With DFT (r2SCAN), we obtain for AgBa12Pd6 (space group #204) a barium 5d density of states at the Fermi energy per eV per barium atom of 0.54, a palladium 4d density of states at the Fermi energy per eV per palladium atom of 0.069 and a silver 4d density of states at the Fermi energy per eV per silver atom of 0.014.
With r2SCANh, we obtain for In7Ga24VN32 (space group P-43m) a calculated energy gap of 0.93 eV.
With DFT (PBEsol), we obtain for CSi3 (space group P-6m2) (+0.75% biaxial strain in the (0001) plane) a wavenumber of the lowest-lying optical phonon at the Brillouin zone centre (negative if imaginary) of 70.67 cm^-1.
Calculations on doubly ordered perovskite HoNaNiO6W with r2SCAN+U yield a K_0 of 152 GPa.